First-principles data

Tl3InP2Sb2 (space group C2), in the Tl3InP2Bi2 lattice by PET-OMAD-S (machine-learned potential) → lowest optical phonon at the zone centre (negative if imaginary) 34.52 cm⁻¹
BaPO3 (space group Fm-3m) by HSE06 → lowest optical phonon at the zone centre (negative if imaginary) -501.2 cm⁻¹
Mg6CdO7 (space group Immm) by r²SCAN → lowest optical phonon at the zone centre (negative if imaginary) 95.24 cm⁻¹, mean lattice thermal conductivity at 300 K 10.71 W/(m K), mean lattice thermal conductivity at 300 K with a single isotope of each element 11.04 W/(m K)
AgCu2I4 (space group I-4) by r²SCAN → lowest optical phonon at the zone centre (negative if imaginary) 39.14 cm⁻¹
In4NPAs2 (space group R3m), +2% strain applied along the [1-100] axis by r²SCAN → lowest optical phonon at the zone centre (negative if imaginary) 35.29 cm⁻¹
WPdNi4 (space group F-43m) by SevenNet-0 (machine-learned potential) → lowest optical phonon at the zone centre (negative if imaginary) -39.48 cm⁻¹
BaVAs2O8 (space group C2/m) by CHGNet 0.3.0 (machine-learned potential) → lowest optical phonon at the zone centre (negative if imaginary) 32.80 cm⁻¹
Li2SrI4 (space group C2/m), in the Li2CaI4 lattice by PET-OMat-S (machine-learned potential) → lowest optical phonon at the zone centre (negative if imaginary) 26.90 cm⁻¹
L12 Ni3Sn, -0.8% strain applied along the [001] axis by PET-OMAD-S (machine-learned potential) → lowest optical phonon at the zone centre (negative if imaginary) 145.9 cm⁻¹
WAlO4 (space group Cmmm) by HSE06 → lowest optical phonon at the zone centre (negative if imaginary) 168.1 cm⁻¹
LaTaO4 (space group Cmc21), +1.5% (100) biaxial strain by HSE06 → lowest optical phonon at the zone centre (negative if imaginary) 66.74 cm⁻¹
Cd3ZnSe3Te (space group Pm), -2.4% (010) biaxial strain, out-of-plane dimension fixed by Stillinger-Weber (force field) → lowest optical phonon at the zone centre (negative if imaginary) 69.09 cm⁻¹
BaSi2 (space group P4332), +0.5% strain applied along the [001] axis by SevenNet-l3i5 (machine-learned potential) → lowest optical phonon at the zone centre (negative if imaginary) 51.51 cm⁻¹
Sb2O2Se (space group I4/mmm) by N12 → lowest optical phonon at the zone centre (negative if imaginary) -86.37 cm⁻¹
TiTa2Cr (space group P4/mmm) by PBEsol → lowest optical phonon at the zone centre (negative if imaginary) 73.98 cm⁻¹
In2Sn (space group C2/m) by PET-OMAD-S (machine-learned potential) (remark: doubtful: it relaxed to a cell whose proportions differ from the given one's by over 8%) → lowest optical phonon at the zone centre (negative if imaginary) 32.67 cm⁻¹